Calculations on tetragonal Hf<sub>2</sub>N in P4<sub>2</sub>/mnm, tetragonal with SevenNet-l3i5 (machine-learned potential) yield a unit cell volume of 93.15 Å³ and a number of atoms in the cell of 6.
With r2SCAN+D3(BJ)-ATM, we obtain for NaCl a unit cell volume (Z = 4) of 172.6 Å³.